Simulation summary

At the r²SCAN level, Sc<sub>4</sub>Pd<sub>3</sub>Ag intermetallic in P4/mmm shows an E above hull of 8 meV per atom, a cohesive energy E<sub>c</sub> of 4.65 eV per atom, a N(E<sub>F</sub>) of 0.66 per eV per atom, an unrenormalised electronic heat capacity coefficient of 12.40 mJ/(mol K²) and a mass per unit volume of 6.87 g/cm3.